Calculations on Nb2CrZn (space group P4/mmm) with DFT (PBEsol) yield a unit cell volume of 60.18 Å³ and a number of formula units Z of 1.
Calculations on HfPbF₆ (space group Cmme, #67) with r2SCAN meta-GGA yield a unit cell volume of 447.4 Å³, a number of formula units Z of 4 and a volume per atom of 13.98 Å³.
Calculations on V₂InAlO₈ (space group C2/m, #12) with GAM yield a unit cell volume of 304.1 Å³ and a number of atoms in the cell of 24.
Calculations on V₂Zn₂MgO₈ (space group C2/m, #12) with r2SCAN meta-GGA yield a unit cell volume of 286.1 Å³, a number of atoms in the cell of 26 and a volume per atom of 11.01 Å³.
Calculations on Cu₃WNbTa (space group Pm, #6) with SG4 yield a unit cell volume (6 atoms) of 85.33 Å³.
Calculations on body-centered cubic Nb with vdW-DF2 yield a unit cell volume of 38.50 Å³ and a number of atoms in the cell of 2.
Calculations on AlAuS₂ (space group P4₂/m, #84) with MACE-MPA-0+D3(BJ) (machine-learned potential) yield a unit cell volume of 188.4 Å³ and a number of formula units Z of 2.
Calculations on InBC (space group P63/mmc) with PET-OMAD-S (machine-learned potential) yield a unit cell volume (6 atoms) of 73.66 Å³.